DFT results

hybrid DFT (HSE06) predicts that Fe$_6$Ga$_2$N (#225) (remark: doubtful) has a formation enthalpy of -0.02 eV per atom. DFT (r2SCAN) gives Ge$_2$SiS$_6$ (#72) a formation enthalpy of -0.47 eV per atom. DFT (r2SCAN) predicts that Tl$_2$Pt(CN)$_4$ (#14) has a formation enthalpy of 0.13 eV per atom. r2SCAN+rVV10 predicts that orthorhombic NdBO$_3$ has a formation enthalpy of -3.35 eV per atom. r2SCAN+rVV10 predicts that rock-salt LaAs (Fm-3m) has a formation enthalpy of -1.83 eV per atom. Experimentally, it has a formation enthalpy of -73 kcal/mol (NaCl structure). DFT (r2SCAN) gives Co$_{23}$Rh$_{24}$IrAs$_{24}$ (#6) a formation enthalpy of -0.24 eV per atom. DFT (r2SCAN) predicts that VPd$_{12}$Sn$_3$ (#123) has a formation enthalpy of -0.44 eV per atom. DFT (r2SCAN) predicts that ScNbRh$_6$ (#187) has a formation enthalpy of -0.59 eV per atom. r2SCAN+rVV10 gives RbPa2Se5 (Immm) a formation enthalpy of -1.62 eV per atom. DFT (r2SCAN) predicts that Eu$_3$B$_8$O$_{16}$ (#2) has a formation enthalpy of -2.88 eV per atom. rev-vdW-DF2 gives Sc3PdNi2 (P4/mmm) a formation enthalpy of -0.66 eV per atom. DFT (r2SCAN) predicts that Ru2CoAl3 (P4/mmm) has a formation enthalpy of -0.66 eV per atom. DFT-PBEsol gives Sc$_3$CoAl$_3$Si$_2$ (#189) a formation enthalpy of -0.77 eV per atom. DFT (r2SCAN) predicts that Li$_6$AsBi (#187) has a formation enthalpy of -0.70 eV per atom. DFT (r2SCAN) predicts that Ag5Hg4P8Cl5 (C2/m) has a formation enthalpy of -0.38 eV per atom. DFT (r2SCAN) predicts that LaAc$_2$NpO$_8$ (#10) has a formation enthalpy of -3.38 eV per atom. r2SCAN+D3(BJ) gives ordered Mg$_{0.4}$Cd$_{0.6}$S$_{0.2}$Se$_{0.8}$ (#160) (remark: doubtful: it includes the strain energy of another functional's geometry) a formation enthalpy of -1.05 eV per atom. DFT (r2SCAN) predicts that SrY2MnN4 (Cmcm) has a formation enthalpy of -1.33 eV per atom. DFT (r2SCAN) gives FrLi$_2$H$_3$ (#63) a formation enthalpy of -0.34 eV per atom. DFT-PBEsol gives Na$_3$SrCa$_2$AsSb$_2$ (#38) a formation enthalpy of -0.82 eV per atom. DFT (r2SCAN) predicts that ZnGeAsP (#9) has a formation enthalpy of -0.26 eV per atom. r2SCAN+rVV10 predicts that Ag3GaSnO5 (P21/c) has a formation enthalpy of -1.18 eV per atom. DFT (r2SCAN) gives LiPdCd (P3m1) a formation enthalpy of -0.42 eV per atom. PET-MAD-S 1.6 (machine-learned potential) predicts that InB$_3$As$_2$Sb$_2$ (#115) has a formation enthalpy of 0.19 eV per atom.